Simulation summary

Task: estimate the r2SCAN+rVV10 shifted to the HSE06 gap result for aluminum monosulfide (R-3m).
Answer: theoretical energy difference ΔE (absorption onset minus band gap) 1.15 eV, direct absorption onset at α = 10 μm⁻¹ 3.65 eV, direct-transition absorption coefficient α(589 nm) 0.00 per μm and limiting efficiency of a 0.5-micrometre-thick solar cell based on the direct absorption spectrum 1.4 %

Task: estimate the r2SCAN+U shifted to the HSE06 gap result for Fe13Ti7O30 (P1).
Answer: theoretical energy difference ΔE (absorption onset minus band gap) 0.40 eV, direct absorption onset at α = 10 μm⁻¹ 2.81 eV, direct-transition absorption coefficient α(589 nm) 1.9 per μm and limiting efficiency of a 0.5-micrometre-thick solar cell based on the direct absorption spectrum 21.5 %

Q: What does r2SCAN shifted to the HSE06 gap give for FrPdF5 (Imma)?
A: The theoretical energy difference ΔE (absorption onset minus band gap) is 0.56 eV, the direct absorption onset at α = 10 μm⁻¹ is 2.71 eV, the direct-transition absorption coefficient α(589 nm) is 0.00 per μm and the limiting efficiency of a 0.5-micrometre-thick solar cell based on the direct absorption spectrum is 8.7 %.

Task: estimate the r2SCAN+rVV10 shifted to the HSE06 gap result for chromium disulfide (R3m).
Answer: theoretical energy difference ΔE (absorption onset minus band gap) 0.09 eV, direct absorption onset at α = 10 μm⁻¹ 1.13 eV, direct-transition absorption coefficient α(589 nm) 9.2 per μm and limiting efficiency of a 0.5-micrometre-thick solar cell based on the direct absorption spectrum 29.9 %

Task: estimate the r2SCAN shifted to the HSE06 gap result for PbAlRuO6 (P-31c).
Answer: theoretical energy difference ΔE (absorption onset minus band gap) 0.16 eV, direct absorption onset at α = 10 μm⁻¹ 2.17 eV, direct-transition absorption coefficient α(589 nm) 4.5 per μm and limiting efficiency of a 0.5-micrometre-thick solar cell based on the direct absorption spectrum 20.7 %

Task: estimate the r2SCAN shifted to the HSE06 gap result for Ag2SiS3 (Cmc2_1).
Answer: theoretical energy difference ΔE (absorption onset minus band gap) 0.49 eV, direct absorption onset at α = 10 μm⁻¹ 3.42 eV, direct-transition absorption coefficient α(589 nm) 0.00 per μm and limiting efficiency of a 0.5-micrometre-thick solar cell based on the direct absorption spectrum 5.0 %

Q: What does r2SCAN shifted to the HSE06 gap give for MgZrN2 (I4_1/amd)?
A: The theoretical energy difference ΔE (absorption onset minus band gap) is 1.02 eV, the direct absorption onset at α = 10 μm⁻¹ is 3.29 eV, the direct-transition absorption coefficient α(589 nm) is 0.040 per μm and the limiting efficiency of a 0.5-micrometre-thick solar cell based on the direct absorption spectrum is 6.4 %.

Q: What does r2SCAN+rVV10 shifted to the HSE06 gap give for Cs3Ca2PaTe6 (C2/m)?
A: The theoretical energy difference ΔE (absorption onset minus band gap) is 0.10 eV, the direct absorption onset at α = 10 μm⁻¹ is 2.70 eV, the direct-transition absorption coefficient α(589 nm) is 0.00 per μm and the limiting efficiency of a 0.5-micrometre-thick solar cell based on the direct absorption spectrum is 11.7 %.

Task: estimate the r2SCAN+U shifted to the HSE06 gap result for V6O7F5 (P1).
Answer: theoretical energy difference ΔE (absorption onset minus band gap) 0.23 eV, direct absorption onset at α = 10 μm⁻¹ 2.01 eV, direct-transition absorption coefficient α(589 nm) 8.1 per μm and limiting efficiency of a 0.5-micrometre-thick solar cell based on the direct absorption spectrum 20.6 %

Q: What does r2SCAN+rVV10 shifted to the HSE06 gap give for K5AuAs2 (P6_3/mmc)?
A: The theoretical energy difference ΔE (absorption onset minus band gap) is 0.52 eV, the direct absorption onset at α = 10 μm⁻¹ is 2.18 eV, the direct-transition absorption coefficient α(589 nm) is 7.1 per μm and the limiting efficiency of a 0.5-micrometre-thick solar cell based on the direct absorption spectrum is 20.7 %.

Task: estimate the r2SCAN+rVV10 shifted to the HSE06 gap result for CaLa2Te4 (P2/m).
Answer: theoretical energy difference ΔE (absorption onset minus band gap) 0.76 eV, direct absorption onset at α = 10 μm⁻¹ 2.39 eV, direct-transition absorption coefficient α(589 nm) 0.85 per μm and limiting efficiency of a 0.5-micrometre-thick solar cell based on the direct absorption spectrum 13.6 %

Q: What does r2SCAN+rVV10 shifted to the HSE06 gap give for GaBr (C2/m)?
A: The theoretical energy difference ΔE (absorption onset minus band gap) is 0.30 eV, the direct absorption onset at α = 10 μm⁻¹ is 1.49 eV and the limiting efficiency of a 0.5-micrometre-thick solar cell based on the direct absorption spectrum is 24.1 %.